Computed values

Within PBEsol, Al4Co8NbTi3(211) (space group Pm-3m) is found to have a surface energy per unit area of 2.72 J m⁻².
Within r2SCAN+rVV10, GaY3N(210) (space group Pm-3m) is found to have a surface energy per unit area of 1.63 J m⁻².
The (111) surface of Cr3IrN (space group Pm-3m) (ending in half a plane of N over Cr3Ir) was studied in r²SCAN, where its surface energy per unit area equals 2.41 J m⁻².
AlYGeO5(100) (space group Pbam) (top layer a half layer of Al2O2, then 2 O) was studied in r²SCAN, where its surface energy per unit area equals 1.89 J m⁻².